Simulation summary

AgAu₄Zn₁₅ in P4/mmm
functional: r²SCAN
formation enthalpy: -0.10 eV/atom

Hf₂TiS₄Se₂ in P3̄m1
functional: r2SCAN+D3(BJ)
unit-cell edge length a: 3.601 Å
cell length c: 17.73 Å

CaLa₂MgNi in P4/mmm
functional: r²SCAN
electron population outside the atomic regions per formula unit: 0.12

huntite-type dysprosium aluminum borate
functional: r²SCAN
electronic contribution to the dielectric constant: 3.08
ionic part of the relative permittivity: 7.16
RI: 1.76
birefringence magnitude: 0.073
electronic zero-frequency reflectivity R(0): 0.075
αel: 17.6 Å³ per formula unit

Ga2AlAs3 in Cc, Sn substituting for As (site 3 of 3), 1 in 24
functional: r²SCAN
unit-cell edge length a: 11.95 Å
cell parameter along the b axis: 6.979 Å
cell length c: 7.737 Å
average nearest-neighbor distance at the 4-coordinate dopant site: 2.592 Å
per-atom volume change ΔV/V0: 1.102 %

MgRh₂Ga in P4/mmm
functional: r²SCAN
C11: 299 GPa
C12: 102 GPa
C13: 118 GPa
C33: 283 GPa
C44: 97.5 GPa
C66: 82.8 GPa

IrPdSb in P2₁/m
functional: r²SCAN
compression modulus: 150 GPa

Tl₂GaF₅ in Cmcm
functional: r2SCAN shifted to the HSE06 gap
RI (long-wavelength limit): 1.68
electronic contribution to the dielectric constant: 2.83
n at 589 nm: 1.71
optical anisotropy Δn in the long-wavelength limit: 0.024
Δn at 589 nm: 0.027
Abbe number: 33